| Crystal | Symmetry | Case | Functional | Result |
|---|---|---|---|---|
| tetragonal TlAuS₂ | P4bm | - | HSE06 | formation enthalpy -0.18 eV atom⁻¹ |
| orthorhombic CsAs₂Se₃ | Pnma | point defect Cl_{Se}, Wyckoff 4c, x = 0.09, y = 0.25, z = 0.59, in the chemical potential limit that most favors the defect | r2SCAN+rVV10 with HSE06 band edges | ΔE_f(q = +1) with the Fermi energy at the VBM 0.03 eV; ΔE_f(q = 0) with the Fermi energy at the VBM 1.19 eV; ΔE_f(q = -1) with the Fermi energy at the VBM 2.47 eV |